First-principles data

Crystal  Symmetry  Theory  Result
C$_{2}$H$_{9}$Ag$_{2}$N$_{2}$S$_{3}$Sb  #7  r2SCAN+rVV10 and r2SCAN  second-order elastic constant C$_{46}$ -2.9 GPa
SrYNiO$_{4}$  #107  r2SCAN+U  second-order elastic constant C$_{11}$ 287 GPa; second-order elastic constant C$_{12}$ 51.3 GPa; second-order elastic constant C$_{13}$ 111 GPa; second-order elastic constant C$_{33}$ 271 GPa; second-order elastic constant C$_{44}$ 88.9 GPa; second-order elastic constant C$_{66}$ 71.0 GPa
Ba$_{5}$Ru$_{2}$O$_{10}$  #194  r2SCAN  second-order elastic constant C$_{11}$ 112 GPa; second-order elastic constant C$_{12}$ 59.0 GPa; second-order elastic constant C$_{13}$ 67.1 GPa; second-order elastic constant C$_{33}$ 236 GPa; second-order elastic constant C$_{44}$ 38.8 GPa
AgRh2Te4  Fd-3m  r2SCAN+rVV10  second-order elastic constant C$_{11}$ 105 GPa; second-order elastic constant C$_{12}$ 68.0 GPa; second-order elastic constant C$_{44}$ 17.5 GPa